orthorhombic TiRhAs (#62), n-type conduction
functional: HSE06 with spin–orbit coupling
peak relaxation-time-normalized power factor at room temperature: 5.5 ×10¹⁰ W/(m K² s)
peak relaxation-time-normalized power factor at 600 K: 9.4 ×10¹⁰ W/(m K² s)
peak relaxation-time-normalized power factor at 900 K: 9.7 ×10¹⁰ W/(m K² s)

MgZn2S3 (Imm2), holes
functional: HSE06 with spin–orbit coupling
peak relaxation-time-normalized power factor at room temperature: 18 ×10¹⁰ W/(m K² s)
peak relaxation-time-normalized power factor at 600 K: 53 ×10¹⁰ W/(m K² s)
peak relaxation-time-normalized power factor at 900 K: 87 ×10¹⁰ W/(m K² s)

tetragonal Cd3BeS4 (#121), hole carriers
functional: r2SCAN with spin–orbit coupling
maximum power factor per unit relaxation time (PF/τ) for Seebeck magnitudes ≥ 100 μV/K at room temperature: 18 ×10¹⁰ W/(m K² s)

orthorhombic InAlN2 (#26), n-type conduction
functional: HSE06 with spin–orbit coupling
peak relaxation-time-normalized power factor at room temperature: 1.9 ×10¹⁰ W/(m K² s)
peak relaxation-time-normalized power factor at 600 K: 5.2 ×10¹⁰ W/(m K² s)
peak relaxation-time-normalized power factor at 900 K: 9.4 ×10¹⁰ W/(m K² s)

orthorhombic Ca4MgS5 (#71), hole carriers
functional: HSE06 with spin–orbit coupling
peak relaxation-time-normalized power factor at room temperature: 8.2 ×10¹⁰ W/(m K² s)
peak relaxation-time-normalized power factor at 600 K: 23 ×10¹⁰ W/(m K² s)
peak relaxation-time-normalized power factor at 900 K: 38 ×10¹⁰ W/(m K² s)

orthorhombic Y2HfO5 (#63), n-type conduction
functional: HSE06 with spin–orbit coupling
peak relaxation-time-normalized power factor at room temperature: 2.9 ×10¹⁰ W/(m K² s)
peak relaxation-time-normalized power factor at 600 K: 8.2 ×10¹⁰ W/(m K² s)
peak relaxation-time-normalized power factor at 900 K: 15 ×10¹⁰ W/(m K² s)

tetragonal LaOF, hole carriers
functional: HSE06 with spin–orbit coupling
peak relaxation-time-normalized power factor at room temperature: 36 ×10¹⁰ W/(m K² s)
peak relaxation-time-normalized power factor at 600 K: 56 ×10¹⁰ W/(m K² s)
peak relaxation-time-normalized power factor at 900 K: 61 ×10¹⁰ W/(m K² s)

tetragonal MgZnS2 (#115), hole carriers
functional: r2SCAN with spin–orbit coupling
peak relaxation-time-normalized power factor at room temperature: 21 ×10¹⁰ W/(m K² s)
peak relaxation-time-normalized power factor at 600 K: 57 ×10¹⁰ W/(m K² s)
peak relaxation-time-normalized power factor at 900 K: 90 ×10¹⁰ W/(m K² s)

monoclinic TlSbP2S6 (#4), n-type conduction
functional: r2SCAN with spin–orbit coupling
peak relaxation-time-normalized power factor at room temperature: 6.5 ×10¹⁰ W/(m K² s)
peak relaxation-time-normalized power factor at 600 K: 14 ×10¹⁰ W/(m K² s)
peak relaxation-time-normalized power factor at 900 K: 17 ×10¹⁰ W/(m K² s)

triclinic RhBi2, hole carriers
functional: r2SCAN with spin–orbit coupling
remark: The undoped crystal's own electrons and holes change the coefficient by 10 μV/K or more up to 10²¹ per cm³ at 300 K, up to 10²¹ at 600 K and up to 10²¹ at 900 K, and the second set's often at heavier doping and lower temperature too. Those values hang on the overlap, and on giving electrons and holes the same relaxation time. HSE06 gives these bands no gap
peak relaxation-time-normalized power factor at room temperature: 2.5 ×10¹⁰ W/(m K² s)
peak relaxation-time-normalized power factor at 600 K: 5.3 ×10¹⁰ W/(m K² s)
peak relaxation-time-normalized power factor at 900 K: 5.5 ×10¹⁰ W/(m K² s)

trigonal Mg2Ga2S5 (#164), n-type conduction
functional: HSE06 with spin–orbit coupling
maximum power factor per unit relaxation time (PF/τ) for Seebeck magnitudes ≥ 100 μV/K at room temperature: 2.2 ×10¹⁰ W/(m K² s)
maximum power factor per unit relaxation time (PF/τ) for Seebeck magnitudes ≥ 100 μV/K at 600 K: 6.1 ×10¹⁰ W/(m K² s)

Ba2HfSe2S2 (I4/mmm), electrons
functional: HSE06 with spin–orbit coupling
peak relaxation-time-normalized power factor at room temperature: 7.1 ×10¹⁰ W/(m K² s)
peak relaxation-time-normalized power factor at 600 K: 14 ×10¹⁰ W/(m K² s)
peak relaxation-time-normalized power factor at 900 K: 20 ×10¹⁰ W/(m K² s)